Simulation summary

Compound, Symmetry, System, Functional, Remark, Result
BaMn2BiAs, "I4mm, #107", -, M06-SX, not the ground state, calculated VBM–CBM gap 0.00 eV
Mg2CoTa2O8, C2/c, -, r2SCAN+U, -, modulus of rigidity 70.0 GPa; modulus of elasticity 183 GPa; Poisson's ratio 0.31; D_calc 6.87 g/cm³; bulk modulus 153 GPa; universal anisotropy index A^U 0.24
LaRh2Ga, "R-3m, #166", -, r2SCAN, -, "abs. cross section per particle volume (small sphere in water, 400–700 nm) 13 μm²/μm³; abs. cross section per particle volume (small sphere in water, 700–1350 nm) 4.8 μm²/μm³"
KAuNpSe3, Cmcm, -, r2SCAN+rVV10, -, CBM effective mass 4.60 mₑ
Zr2VS2Se4, "P3m1, #156", -, r2SCAN+D3(BJ), -, formation energy from the elements -1.39 eV per atom
GaSe2, "P1, #1", +0.8% uniaxial strain along [100], HSE06, -, calculated VBM–CBM gap 1.51 eV
CoTeI, "Pmmn, #59", at 2 GPa, vdW-DF2, -, calculated VBM–CBM gap 0.00 eV
Co2PdPt6, "C2/m, #12", -, r2SCAN, -, EFG tensor eigenvalue V_zz for Co -1.82 ×10²¹ V/m²; magnitude of C_Q(Co) 18.5 MHz; highest zero-field quadrupole resonance frequency of the Co nuclei 3.89 MHz; EFG tensor eigenvalue V_zz for Pd -3.11 ×10²¹ V/m²; Pd quadrupolar asymmetry parameter η_Q 0.53
MgNi2O3(O2), Cmcm, -, r2SCAN, -, total magnetic moment per atom 0.00 μB/atom
Cu2HgSnSe2S2, "Fmm2, #42", -, r2SCAN, -, second-order elastic constant C11 99.2 GPa; second-order elastic constant C12 34.5 GPa; second-order elastic constant C13 56.1 GPa; second-order elastic constant C22 110 GPa; second-order elastic constant C23 54.5 GPa; second-order elastic constant C33 83.8 GPa
Mn2FeGa, "Cmcm, #63", -, r2SCAN, -, modulus of rigidity 60 GPa; modulus of elasticity 152 GPa
Hf2Ni on GaN(000-1), -, -, r2SCAN, -, interfacial energy -1.61 J/m^2
TaIrZn2, "Pmmn, #59", -, r2SCAN, -, EFG tensor eigenvalue V_zz for Ta 18.1 ×10²¹ V/m²; Ta quadrupolar asymmetry parameter η_Q 0.70; magnitude of C_Q(Ta) 1388 MHz; highest zero-field quadrupole resonance frequency of the Ta nuclei 282 MHz; EFG tensor eigenvalue V_zz for Zn 6.69 ×10²¹ V/m²; Zn quadrupolar asymmetry parameter η_Q 0.58
Y3Pt2AuZn3, "P-62m, #189", -, r2SCAN, -, "abs. cross section per particle volume (small sphere in water, 400–700 nm) 19 μm²/μm³; abs. cross section per particle volume (small sphere in water, 700–1350 nm) 5.9 μm²/μm³"
InSnVF6, "P1, #1", -, r2SCAN+U+rVV10, -, highest phonon frequency ω_max 597 cm-1; frequency of the uppermost LO branch as q → 0 597 cm-1; phonon band centre 229 cm-1; T_D derived from the average phonon frequency 439 K; width of the largest phonon bandgap 27 cm-1; ZPVE 42.6 meV atom⁻¹
Zr2Ni2Zn, P4/mbm, -, r2SCAN, -, magnitude of C_Q(Ni) 22.3 MHz; highest zero-field quadrupole resonance frequency of the Ni nuclei 11.2 MHz; EFG tensor eigenvalue V_zz for Zn 4.38 ×10²¹ V/m²; Zn quadrupolar asymmetry parameter η_Q 0.00; magnitude of C_Q(Zn) 12.9 MHz; highest zero-field quadrupole resonance frequency of the Zn nuclei 3.88 MHz